Calculated properties

Task: estimate the r2SCAN+D4 result for TiTa2B3 [Cmcm].
Answer: magnetic moment 0.00 μB/formula unit

Task: estimate the PBEsol result for MoCrAl$_3$Si [Pc].
Answer: magnetic moment 0.00 μB/formula unit

Task: estimate the HISS result for MnCoPdAu$_6$ [Cm] (remark: another spin order may be lower).
Answer: magnetic moment 6.75 μB/formula unit

Q: What does r2SCAN+rVV10 give for Zn$_2$Se$_4$O$_9$ [P2]?
A: The magnetic moment is 0.00 μB/formula unit.

Q: What does r2SCANh give for Rb2CuS2 [Immm]?
A: The magnetic moment is 0.00 μB/formula unit.

Task: estimate the r2SCAN+U result for MgSc$_2$VO$_6$ [P1].
Answer: magnetic moment 1.0 μB/formula unit

Q: What does HSE06 give for wolframite-type MgMoO4 [P2/c]?
A: The magnetic moment is 0.00 μB/formula unit.

Q: What does r2SCAN+rVV10 give for NaCl-type MnN?
A: The magnetic moment is 0.00 μB/formula unit.